Ca3PbS4 (space group #47) by DFT (r2SCAN) => clamped-ion permittivity ε∞ computed with the r2SCAN functional 6.08